Simulation summary

monoclinic RuBiTe in P21/c by HSE06+SOC → undoped conductivity over relaxation time (best conducting, 600 K) 0.0064 ×10¹⁸ per Ω m s, undoped conductivity over relaxation time (best conducting, 900 K) 0.14 ×10¹⁸ per Ω m s, undoped conductivity over relaxation time (second, 600 K) 0.0053 ×10¹⁸ per Ω m s, undoped conductivity over relaxation time (second, 900 K) 0.12 ×10¹⁸ per Ω m s, undoped conductivity over relaxation time (third, 600 K) 0.0033 ×10¹⁸ per Ω m s, undoped conductivity over relaxation time (third, 900 K) 0.089 ×10¹⁸ per Ω m s